Compound; Symmetry; Functional; Result; measured
LiHoS2; R-3m; r2SCAN meta-GGA; "vibrational entropy S_vib at T = 50 K 11.2 J/(mol K); vibrational entropy S_vib at T = 100 K 37.2 J/(mol K); vibrational entropy S_vib at T = 200 K 86.8 J/(mol K); vibrational entropy S_vib at T = 298 K 122.0 J/(mol K); vibrational entropy S_vib at T = 600 K 188.8 J/(mol K); vibrational entropy S_vib at T = 1000 K 239.2 J/(mol K)"; -
InCuBaF7; C2/c, No. 15; r2SCAN meta-GGA; "vibrational entropy S_vib at T = 50 K 31 J/(mol K); vibrational entropy S_vib at T = 100 K 93 J/(mol K); vibrational entropy S_vib at T = 200 K 201 J/(mol K); vibrational entropy S_vib at T = 298 K 283 J/(mol K); vibrational entropy S_vib at T = 600 K 444 J/(mol K); vibrational entropy S_vib at T = 1000 K 568 J/(mol K)"; -
AuNi3Si6; R-3m, No. 166; r2SCAN meta-GGA; "vibrational entropy S_vib at T = 50 K 21 J/(mol K); vibrational entropy S_vib at T = 100 K 63 J/(mol K); vibrational entropy S_vib at T = 200 K 161 J/(mol K); vibrational entropy S_vib at T = 298 K 240 J/(mol K); vibrational entropy S_vib at T = 600 K 401 J/(mol K); vibrational entropy S_vib at T = 1000 K 525 J/(mol K)"; -
Fr2NaCmBr6; Fm-3m; r2SCAN+rVV10; "vibrational entropy S_vib at T = 50 K 1.91 k_B per atom; vibrational entropy S_vib at T = 100 K 3.51 k_B per atom; vibrational entropy S_vib at T = 200 K 5.42 k_B per atom; vibrational entropy S_vib at T = 298 K 6.59 k_B per atom; vibrational entropy S_vib at T = 600 K 8.66 k_B per atom; vibrational entropy S_vib at T = 1000 K 10.19 k_B per atom"; -
BeGeN2; Pna21, No. 33; r2SCAN meta-GGA; "vibrational entropy S_vib at T = 50 K 0.8 J/(mol K); vibrational entropy S_vib at T = 100 K 5.6 J/(mol K); vibrational entropy S_vib at T = 200 K 22.0 J/(mol K); vibrational entropy S_vib at T = 298 K 40.8 J/(mol K); vibrational entropy S_vib at T = 600 K 92.0 J/(mol K); vibrational entropy S_vib at T = 1000 K 138.0 J/(mol K)"; -
SnInAgSe4; I-4, No. 82; r2SCAN+rVV10; "vibrational entropy S_vib at T = 50 K 56.7 J/(mol K); vibrational entropy S_vib at T = 100 K 128.1 J/(mol K); vibrational entropy S_vib at T = 200 K 228.9 J/(mol K); vibrational entropy S_vib at T = 298 K 294.7 J/(mol K); vibrational entropy S_vib at T = 600 K 413.7 J/(mol K); vibrational entropy S_vib at T = 1000 K 502.6 J/(mol K)"; -
CrVP2O8F2; P-1, No. 2; r2SCAN+U; "vibrational entropy S_vib at T = 50 K 10 J/(mol K); vibrational entropy S_vib at T = 100 K 43 J/(mol K); vibrational entropy S_vib at T = 200 K 132 J/(mol K); vibrational entropy S_vib at T = 298 K 213 J/(mol K); vibrational entropy S_vib at T = 600 K 403 J/(mol K); vibrational entropy S_vib at T = 1000 K 566 J/(mol K)"; -
KIn3Cr2O14H6; R-3m, No. 166; r2SCAN meta-GGA; "vibrational entropy S_vib at T = 50 K 47 J/(mol K); vibrational entropy S_vib at T = 100 K 143 J/(mol K); vibrational entropy S_vib at T = 200 K 328 J/(mol K); vibrational entropy S_vib at T = 298 K 478 J/(mol K); vibrational entropy S_vib at T = 600 K 816 J/(mol K); vibrational entropy S_vib at T = 1000 K 1100 J/(mol K)"; -
CdPbOCl2; P21/c, No. 14; r2SCAN meta-GGA; "vibrational entropy S_vib at T = 50 K 34.0 J/(mol K); vibrational entropy S_vib at T = 100 K 79.0 J/(mol K); vibrational entropy S_vib at T = 200 K 144.5 J/(mol K); vibrational entropy S_vib at T = 298 K 189.0 J/(mol K); vibrational entropy S_vib at T = 600 K 272.0 J/(mol K); vibrational entropy S_vib at T = 1000 K 335.0 J/(mol K)"; -
full-Heusler MnCo2Si; -; r2SCAN meta-GGA; "vibrational entropy S_vib at T = 50 K 2.0 J/(mol K); vibrational entropy S_vib at T = 100 K 16.0 J/(mol K); vibrational entropy S_vib at T = 200 K 55.2 J/(mol K); vibrational entropy S_vib at T = 298 K 87.6 J/(mol K); vibrational entropy S_vib at T = 600 K 152.4 J/(mol K); vibrational entropy S_vib at T = 1000 K 202.4 J/(mol K)"; -
SnI4O12; P-1, No. 2; r2SCAN+rVV10; "vibrational entropy S_vib at T = 50 K 46 J/(mol K); vibrational entropy S_vib at T = 100 K 129 J/(mol K); vibrational entropy S_vib at T = 200 K 279 J/(mol K); vibrational entropy S_vib at T = 298 K 398 J/(mol K); vibrational entropy S_vib at T = 600 K 651 J/(mol K); vibrational entropy S_vib at T = 1000 K 857 J/(mol K)"; -
kotulskite (PdTe); P63/mmc; r2SCAN meta-GGA; "vibrational entropy S_vib at T = 50 K 15.4 J/(mol K); vibrational entropy S_vib at T = 100 K 39.6 J/(mol K); vibrational entropy S_vib at T = 200 K 71.0 J/(mol K); vibrational entropy S_vib at T = 298 K 90.2 J/(mol K); vibrational entropy S_vib at T = 600 K 124.8 J/(mol K); vibrational entropy S_vib at T = 1000 K 150.2 J/(mol K)"; standard entropy 21.42 cal/(mol K) (298.15 K, low-temperature calorimetry)